Calculated properties

- TaNbC (P3m1): r²SCAN conventional cell volume (Z = 1) 41.89 Å³
- Bi$_{2}$Zn$_{2}$NaRb (P$\bar{3}$m1): GGA-PBEsol unit cell volume 176.3 Å³, number of formula units Z 1
- MgBaAsF (P6$_{3}$mc): r2SCAN+rVV10 cell volume (8 atoms) 194.2 Å³
- L21 GaFeNi$_{2}$: r²SCAN volume of the conventional unit cell (Z = 4) 185.8 Å³, volume per atom 11.61 Å³
- V$_{2}$Rh$_{3}$O$_{10}$ (P4$_{2}$/mnm): r2SCAN+rVV10 conventional cell volume (Z = 2) 301.8 Å³
- Ni3Pd5Se8 (C2/m): SevenNet-l3i5 (machine-learned potential) volume of the conventional unit cell (32 atoms) 568.3 Å³
- Zn$_{2}$TiMg (Fm$\bar{3}$m): PET-MAD-S 1.6 (machine-learned potential) conventional cell volume 255.0 Å³, number of atoms in the cell 16, volume per atom 15.94 Å³
- Ta6Nb5Al (Immm): r²SCAN volume of the conventional unit cell (Z = 2) 427.9 Å³
- bcc Cr: HSE06+D3 cell volume V (2 atoms) 26.86 Å³, volume per atom 13.43 Å³
- HgInSbSe (R3m): GGA-PBEsol unit cell volume (hexagonal axes, Z = 3) 383.6 Å³, volume per atom 31.96 Å³
- Ge$_{2}$Au$_{2}$Te$_{5}$ (P$\bar{3}$m1): rVV10 unit cell volume 244.5 Å³, number of atoms in the cell 9
- Cu3GaSe4 (Pmn21): r²SCAN volume of the conventional unit cell 335.7 Å³, number of formula units Z 2
- Ga$_{13}$Cu$_{9}$S$_{24}$ (P$\bar{4}$): HSE06+D3 unit cell volume (46 atoms) 861.1 Å³, volume per atom 18.72 Å³
- KMoO$_{4}$H (P2$_{1}$/c): r²SCAN cell volume V 436.2 Å³, number of formula units Z 4, volume per atom 15.58 Å³
- AgAuRhY (Pmmm): MACE-MPA-0 (machine-learned potential) cell volume (4 atoms) 74.19 Å³
- MoV$_{6}$ (R$\bar{3}$): r²SCAN volume of the unit cell (hexagonal axes) 285.1 Å³, number of formula units Z 3, volume per atom 13.58 Å³
- HgLi$_{2}$GeTe$_{4}$ (I$\bar{4}$2m): HSE06+D3 cell volume 460.6 Å³, number of atoms in the cell 16, volume per atom 28.79 Å³
- sillimanite (Al$_{2}$SiO$_{5}$) (Pnma): r2SCAN+rVV10 unit-cell volume (Z = 4) 330.2 Å³, volume per atom 10.32 Å³
- Zr$_{3}$Ba$_{4}$O$_{10}$ (I4/mmm): MACE-MPA-0 (machine-learned potential) unit cell volume 555.2 Å³, number of formula units Z 2
- LaMnSbO6 (P312): SevenNet-l3i5 (machine-learned potential) unit-cell volume (Z = 1) 122.5 Å³
- Zn$_{2}$SSe (P3m1): MACE-MPA-0 (machine-learned potential) conventional cell volume 263.7 Å³, number of formula units Z 3, volume per atom 21.98 Å³
- GaAl$_{3}$La$_{6}$Ge$_{2}$ (C2): HSE03 cell volume V 681.5 Å³, number of atoms in the cell 24
- Ca$_{3}$PI$_{3}$ (Pmm2): DFT-LDA unit-cell volume (7 atoms) 258.2 Å³
- Ru$_{2}$Sc (Fd$\bar{3}$m): vdW-DF-cx unit cell volume 380.8 Å³, number of formula units Z 8